monoclinic Pb6S3Se2Te (space group C2/m) / PBEsol / unit-cell volume 667.6 Å³ / number of formula units Z 2
rhombohedral Mg3Ti2 (space group R-3m) / r²SCAN / unit-cell volume (hexagonal axes) 300.3 Å³ / number of formula units Z 3
rhombohedral Sr2F3Cl (space group R3m) / PBEsol / unit-cell volume (hexagonal axes, Z = 3) 352.5 Å³
Cu3Au-type SnNi3 / LDA / unit-cell volume 47.97 Å³ / number of atoms in the cell 4
hexagonal KCaCO3F (space group P-6m2) / PBEsol / unit-cell volume 98.55 Å³ / number of atoms in the cell 7 / volume per atom 14.08 Å³
cubic Ru (space group Fm-3m) / PBE / unit-cell volume (4 atoms) 55.88 Å³
La4Se2Br3 (space group P-3m1) / r²SCAN+rVV10 / unit-cell volume (Z = 1) 272.3 Å³
monoclinic Sr2NiAuAl4 (space group Pm) / r²SCAN / unit-cell volume (8 atoms) 176.4 Å³